Cs₂Ni(PO₄)(OH) [P2₁] by r2SCAN -> conventional cell volume 350.6 Å³, number of atoms in the cell 20
ScInAl2As4 [I4/mmm] by SevenNet-0 (machine-learned potential) -> conventional cell volume (16 atoms) 331.2 Å³
La₄Zn₃Bi₈ [I4̄2m] by r2SCAN+rVV10 -> conventional cell volume (Z = 2) 879.3 Å³, volume per atom 29.31 Å³
YRh4In3 [R-3m] by r2SCAN -> conventional cell volume (hexagonal axes) 412.8 Å³, number of atoms in the cell 24
perovskite potassium zinc trifluoride [Pm3̄m] by r2SCANh -> conventional cell volume 65.80 Å³, number of atoms in the cell 5, volume per atom 13.16 Å³
NbCrB2 [Pm] by r2SCAN -> conventional cell volume (Z = 1) 39.54 Å³
Cs₄NaLi₃Se₄ [I4̄2m] by PBEsol -> conventional cell volume 699.5 Å³, number of formula units Z 2
RbNa2SnF8 [P2/m] by r2SCAN -> conventional cell volume (12 atoms) 194.6 Å³